Compound & Symmetry & Method & Remark & Result \\
\hline
Mo2NiPd6 & Fmmm, no. 69 & r²SCAN & - & magnetic moment per formula unit 1.21 μB \\
TiAu5 & Cmmm, no. 65 & vdW-DF-C09 & another spin order may be lower & magnetic moment per formula unit 0.61 μB \\
La6Mg2N & Fm-3m & r²SCAN & - & magnetic moment 1.62 μB per formula unit \\
IrBe & Pm-3m & r²SCAN & - & total magnetic moment 0.00 μB/formula unit \\
vanadium ditelluride & P-3m1, no. 164 & r²SCAN+rVV10 & other calculations of this phase find no net moment & total spin moment per formula unit 1.28 μB \\
TiCoZnSb2 & Pmn21 & r²SCAN+rVV10 & - & total spin moment 0.00 μB per formula unit \\
LiCeSb2 & P4/nmm, no. 129 & r²SCAN+rVV10 & - & net magnetic moment per formula unit 0.78 μB \\
Fe4Pd5 & I4/mmm, no. 139 & r²SCAN & - & magnetic moment 14.48 μB/formula unit \\